Within r2SCAN+U, NiMn3Cr2P6O24 (space group #1) is found to have an energy above hull of 86 meV/atom and a density of 3.59 g/cm³.
Within r2SCAN+rVV10, the strontium plutonium sulfide SrPu4S8 (space group #12) is found to have an energy above hull of 114 meV/atom, a cohesive energy of 5.13 eV/atom, a density of 5.64 g/cm³ and a formation energy with spin-orbit coupling of -1.961 eV/atom.
Within r2SCAN meta-GGA, the rubidium potassium thallium hydride Rb3KTl2H6 (space group #164) is found to have an energy above hull of 0.0 meV/atom, a cohesive energy of 1.96 eV/atom, a density of 4.26 g/cm³ and a formation energy with spin-orbit coupling of -0.184 eV/atom.
omeiite (OsAs2) was studied in r2SCAN meta-GGA, where its energy above hull equals 0.0 meV/atom, its cohesive energy equals 4.90 eV/atom, its density equals 11.04 g/cm³ and its formation energy with spin-orbit coupling equals -0.269 eV/atom. As measured, it has a density of 11.191 g/cm³ (loellingite).
PaOBr (space group R-3m) was studied in r2SCAN+rVV10, where its energy above hull equals 12 meV/atom, its cohesive energy equals 6.39 eV/atom, its density equals 8.14 g/cm³ and its formation energy with spin-orbit coupling equals -2.657 eV/atom.
the barium copper indium sulfide BaCuInS3 (space group #63) was studied in r2SCAN meta-GGA, where its energy above hull equals 46 meV/atom, its cohesive energy equals 4.07 eV/atom and its density equals 5.13 g/cm³.
Within r2SCAN meta-GGA, the sodium iridium copper hydride Na2IrCuH6 (space group #164) is found to have an energy above hull of 38 meV/atom, a cohesive energy of 3.03 eV/atom, a density of 4.51 g/cm³ and a formation energy with spin-orbit coupling of -0.308 eV/atom.
Lu2CCl2 (space group R-3m) was studied in r2SCAN+rVV10, where its energy above hull equals 0.0 meV/atom, its cohesive energy equals 5.78 eV/atom and its density equals 7.18 g/cm³.
NaCu4(AsO4)3 (space group C2/c) was studied in r2SCAN meta-GGA, where its energy above hull equals 0.0 meV/atom, its cohesive energy equals 4.17 eV/atom and its density equals 4.77 g/cm³.
C14H10F4N2O4 (space group P-1) was studied in r2SCAN+rVV10, where its energy above hull equals 303 meV/atom, its cohesive energy equals 5.08 eV/atom and its density equals 1.80 g/cm³.
Within r2SCAN meta-GGA, the calcium lanthanum aluminum oxide CaLaAlO4 (space group #107) is found to have an energy above hull of 29 meV/atom, a cohesive energy of 6.47 eV/atom and a density of 5.30 g/cm³.
La2(HPO3)3·H2O (space group C2/c) was studied in r2SCAN meta-GGA, where its energy above hull equals 31 meV/atom, its cohesive energy equals 5.18 eV/atom and its density equals 3.66 g/cm³.
Within r2SCAN meta-GGA, the lithium rhodium hydride Li3RhH6 (space group #62) is found to have an energy above hull of 0.0 meV/atom, a cohesive energy of 2.89 eV/atom and a density of 2.55 g/cm³.
the cesium uranium fluoride Cs2UF8 (space group #44) was studied in r2SCAN meta-GGA, where its energy above hull equals 0.0 meV/atom, its cohesive energy equals 4.68 eV/atom, its density equals 4.95 g/cm³ and its formation energy with spin-orbit coupling equals -3.447 eV/atom.
Within r2SCAN meta-GGA, AcP2O6Cl (space group #15) is found to have an energy above hull of 49 meV/atom, a cohesive energy of 5.58 eV/atom, a density of 4.71 g/cm³ and a formation energy with spin-orbit coupling of -2.713 eV/atom.
TcRb2IBr5 (space group #107) was studied in r2SCAN+rVV10, where its energy above hull equals 8 meV/atom, its cohesive energy equals 3.15 eV/atom, its density equals 4.46 g/cm³ and its formation energy with spin-orbit coupling equals -1.237 eV/atom.
PTeS3 (space group #14) was studied in r2SCAN+rVV10, where its energy above hull equals 65 meV/atom, its cohesive energy equals 3.14 eV/atom, its density equals 3.19 g/cm³ and its formation energy with spin-orbit coupling equals -0.089 eV/atom.
WMoS4 (space group P-3m1) was studied in r2SCAN+rVV10, where its energy above hull equals 0.0 meV/atom, its cohesive energy equals 5.40 eV/atom, its density equals 6.24 g/cm³ and its formation energy with spin-orbit coupling equals -0.941 eV/atom.
Within r2SCAN+U, the rubidium plutonium titanium bromide RbPuTiBr6 (space group #15) is found to have an energy above hull of 21 meV/atom and a density of 4.11 g/cm³.
Within r2SCAN+rVV10, Cs4Ce3YS8 (space group R-3m) is found to have an energy above hull of 7 meV/atom, a cohesive energy of 4.96 eV/atom and a density of 4.37 g/cm³.
Within r2SCAN meta-GGA, the Hf-Mn-Ir-Al compound HfMnIrAl (space group #119) is found to have an energy above hull of 46 meV/atom, a cohesive energy of 5.79 eV/atom, a density of 11.91 g/cm³ and a formation energy with spin-orbit coupling of -0.719 eV/atom.
Within r2SCAN meta-GGA, La2UPuN6 (space group P21/c) is found to have an energy above hull of 31 meV/atom, a cohesive energy of 6.02 eV/atom, a density of 9.22 g/cm³ and a formation energy with spin-orbit coupling of -1.551 eV/atom.
Within r2SCAN+U, Ra2LaCu2CoO7 (space group Pmmm) (remark: One compound that might be among its lowest competing phases, Ra8Co7O21 (structure by analogy, space group Fdd2, with 72 atoms in its primitive cell), went uncalculated, so the energy above the hull may be too low) is found to have an energy above hull of 29 meV/atom.
Within r2SCAN+rVV10, the rubidium protactinium sulfide RbPaS3 (space group #221) is found to have an energy above hull of 0.0 meV/atom, a cohesive energy of 5.19 eV/atom, a density of 4.77 g/cm³ and a formation energy with spin-orbit coupling of -1.814 eV/atom.